Crystal  Symmetry  Method  Result
tetragonal AgZn2AlS4  I-42m, #121  GGA-PBEsol  unit cell volume 319.1 Å³; number of atoms in the cell 16
tetragonal PaPdGa4Sn  I4/mmm, #139  r²SCAN  unit cell volume (Z = 4) 547.4 Å³
trigonal MnSnTeO6  P-31c, #163  r2SCAN+U  volume of the conventional unit cell (Z = 2) 220.5 Å³
LaSnBr5  P21/m  r2SCAN+rVV10  unit-cell volume (14 atoms) 464.0 Å³
rhombohedral InGa4Sb2As3  R3m, #160  r²SCAN  unit cell volume (hexagonal axes, 30 atoms) 790.8 Å³; volume per atom 26.36 Å³
monoclinic MgPb2SnTeS3  Pm, #6  r2SCAN+rVV10  unit cell volume 209.4 Å³; number of atoms in the cell 8
tetragonal MoMnCo2  P4/mmm, #123  r²SCAN  unit-cell volume 51.08 Å³; number of atoms in the cell 4; volume per atom 12.77 Å³
rock-salt VC  Fm-3m, #225  GGA-PBEsol  unit cell volume (Z = 4) 69.90 Å³
Si-I  -  LDA  volume of the unit cell 156.6 Å³; number of atoms in the cell 8
cubic K3TaS4  I-43m, #217  GGA-PBEsol  unit-cell volume (Z = 2) 452.1 Å³; volume per atom 28.26 Å³
orthorhombic SiCl2  Pnma, #62  r2SCAN+D3(BJ)  unit cell volume 330.2 Å³; number of formula units Z 4
tetragonal HfTiSi  P4/nmm, #129  PET-OMat-S (machine-learned potential)  conventional cell volume (Z = 2) 103.6 Å³
MnP-type PtGe  -  GGA-PBEsol  conventional cell volume (Z = 4) 129.4 Å³
rhombohedral RbAuF6  R-3, #148  r²SCAN  unit cell volume (hexagonal axes, Z = 3) 375.4 Å³
CaC2N2S2  C2/c  MACE-MPA-0+D3(BJ) (machine-learned potential)  cell volume V (28 atoms) 482.6 Å³
tetragonal FeTe  P42/mmc, #131  r²SCAN  cell volume V 116.4 Å³; number of atoms in the cell 4